{"compound": "ZnSnP2", "space_group": "P-4m2", "system": "holes", "method": "HSE06 + SOC", "highest power factor over relaxation time (300 K) [×10¹⁰ W/(m K² s)]": 13, "highest power factor over relaxation time (600 K) [×10¹⁰ W/(m K² s)]": 41, "highest power factor over relaxation time (900 K) [×10¹⁰ W/(m K² s)]": 76}
{"compound": "Zn2AlAsO6", "space_group": "C2/c", "system": "valence-band holes", "method": "HSE06 + SOC", "highest power factor over relaxation time (300 K) [×10¹⁰ W/(m K² s)]": 28, "highest power factor over relaxation time (600 K) [×10¹⁰ W/(m K² s)]": 34, "highest power factor over relaxation time (900 K) [×10¹⁰ W/(m K² s)]": 35}
{"compound": "CaAl2Si2-type BaMg2As2", "space_group": "P-3m1", "system": "valence-band holes", "method": "r2SCAN + SOC", "highest power factor over relaxation time (with a coefficient of at least 100 microvolt per K, 300 K) [×10¹⁰ W/(m K² s)]": 7.9}
{"compound": "potassium chloride (KCl)", "system": "valence-band holes", "method": "HSE06 + SOC", "highest power factor over relaxation time (300 K) [×10¹⁰ W/(m K² s)]": 13, "highest power factor over relaxation time (600 K) [×10¹⁰ W/(m K² s)]": 32, "highest power factor over relaxation time (900 K) [×10¹⁰ W/(m K² s)]": 40}
{"compound": "BaCu2O4", "space_group": "I4_1/a", "system": "conduction-band electrons", "method": "r2SCAN + SOC", "remark": "The undoped crystal's own electrons and holes change the coefficient by 10 μV/K or more up to 10¹⁸ per cm³ at 600 K and up to 10²⁰ at 900 K, and the second set's often at heavier doping and lower temperature too. Those values, of which some even have their sign reversed, hang on the gap, and on giving electrons and holes the same relaxation time. r2SCAN usually makes a gap too narrow. HSE06 gives these bands a gap of 2.22 eV; The electrons are so heavy that they may hop rather than move in bands, which the calculation assumes", "highest power factor over relaxation time (300 K) [×10¹⁰ W/(m K² s)]": 11, "highest power factor over relaxation time (600 K) [×10¹⁰ W/(m K² s)]": 14, "highest power factor over relaxation time (900 K) [×10¹⁰ W/(m K² s)]": 18}
{"compound": "Sr2Sb2O2Se3", "space_group": "C2/m", "system": "valence-band holes", "method": "HSE06 + SOC", "highest power factor over relaxation time (300 K) [×10¹⁰ W/(m K² s)]": 7.2, "highest power factor over relaxation time (600 K) [×10¹⁰ W/(m K² s)]": 24, "highest power factor over relaxation time (900 K) [×10¹⁰ W/(m K² s)]": 45}
{"compound": "HgZnSe2", "space_group": "Pna2_1", "system": "valence-band holes", "method": "HSE06 + SOC", "highest power factor over relaxation time (300 K) [×10¹⁰ W/(m K² s)]": 5.1, "highest power factor over relaxation time (600 K) [×10¹⁰ W/(m K² s)]": 15, "highest power factor over relaxation time (900 K) [×10¹⁰ W/(m K² s)]": 29}
{"compound": "Ag3VSeS3", "space_group": "R3m", "system": "valence-band holes", "method": "HSE06 + SOC", "highest power factor over relaxation time (300 K) [×10¹⁰ W/(m K² s)]": 15, "highest power factor over relaxation time (600 K) [×10¹⁰ W/(m K² s)]": 41, "highest power factor over relaxation time (900 K) [×10¹⁰ W/(m K² s)]": 62}
{"compound": "MgZn2P2", "space_group": "P-3m1", "system": "conduction-band electrons", "method": "HSE06 + SOC", "highest power factor over relaxation time (300 K) [×10¹⁰ W/(m K² s)]": 16, "highest power factor over relaxation time (600 K) [×10¹⁰ W/(m K² s)]": 52, "highest power factor over relaxation time (900 K) [×10¹⁰ W/(m K² s)]": 96}
{"compound": "YAgMgTe3", "space_group": "P2_1/m", "system": "valence-band holes", "method": "HSE06 + SOC", "highest power factor over relaxation time (300 K) [×10¹⁰ W/(m K² s)]": 4.5, "highest power factor over relaxation time (600 K) [×10¹⁰ W/(m K² s)]": 13, "highest power factor over relaxation time (900 K) [×10¹⁰ W/(m K² s)]": 22}
{"compound": "lithium tellurate (Li2TeO4)", "space_group": "P4_122", "system": "valence-band holes", "method": "HSE06 + SOC", "remark": "The holes are so heavy that they may hop rather than move in bands, which the calculation assumes", "highest power factor over relaxation time (600 K) [×10¹⁰ W/(m K² s)]": 9.2}
{"compound": "K3Y(BO3)2", "space_group": "Pnnm", "system": "valence-band holes", "method": "r2SCAN + SOC", "highest power factor over relaxation time (300 K) [×10¹⁰ W/(m K² s)]": 8.1, "highest power factor over relaxation time (600 K) [×10¹⁰ W/(m K² s)]": 18, "highest power factor over relaxation time (900 K) [×10¹⁰ W/(m K² s)]": 22}
{"compound": "potassium lanthanum sulfide (KLaS2)", "space_group": "R-3m", "system": "conduction-band electrons", "method": "HSE06 + SOC", "highest power factor over relaxation time (300 K) [×10¹⁰ W/(m K² s)]": 12, "highest power factor over relaxation time (600 K) [×10¹⁰ W/(m K² s)]": 33, "highest power factor over relaxation time (900 K) [×10¹⁰ W/(m K² s)]": 56}
{"compound": "FeSbSe", "space_group": "P2_1/c", "system": "valence-band holes", "method": "r2SCAN + SOC", "remark": "The undoped crystal's own electrons and holes change the coefficient by 10 μV/K or more up to 10¹⁹ per cm³ at 600 K and up to 10²⁰ at 900 K, and the second set's often at heavier doping and lower temperature too. Those values, of which some even have their sign reversed, hang on the gap, and on giving electrons and holes the same relaxation time. r2SCAN usually makes a gap too narrow", "highest power factor over relaxation time (300 K) [×10¹⁰ W/(m K² s)]": 19, "highest power factor over relaxation time (600 K) [×10¹⁰ W/(m K² s)]": 24, "highest power factor over relaxation time (900 K) [×10¹⁰ W/(m K² s)]": 24}
{"compound": "Au3NbTe2Se2", "space_group": "Cmm2", "system": "conduction-band electrons", "method": "r2SCAN + SOC", "remark": "The undoped crystal's own electrons and holes change the coefficient by 10 μV/K or more up to 10¹⁸ per cm³ at 900 K, and the second set's often at heavier doping and lower temperature too. Those values hang on the gap, and on giving electrons and holes the same relaxation time. r2SCAN usually makes a gap too narrow. HSE06 gives these bands a gap of 1.46 eV", "highest power factor over relaxation time (300 K) [×10¹⁰ W/(m K² s)]": 15, "highest power factor over relaxation time (600 K) [×10¹⁰ W/(m K² s)]": 23, "highest power factor over relaxation time (900 K) [×10¹⁰ W/(m K² s)]": 26}
{"compound": "Ba2ZnS3", "space_group": "Pnma", "system": "conduction-band electrons", "method": "r2SCAN + SOC", "highest power factor over relaxation time (300 K) [×10¹⁰ W/(m K² s)]": 4.1, "highest power factor over relaxation time (600 K) [×10¹⁰ W/(m K² s)]": 12, "highest power factor over relaxation time (900 K) [×10¹⁰ W/(m K² s)]": 22}